Simulation summary

PET-OMat-S (machine-learned potential) gives VCrTi₂Ta₂C₆ (C2) a volume of the unit cell of 244.1 Å³ and a number of atoms in the cell of 24.
r2SCAN gives Mo₈O₁₅N (P1) a volume of the unit cell of 263.5 Å³, a number of formula units Z of 1 and a volume per atom of 10.98 Å³.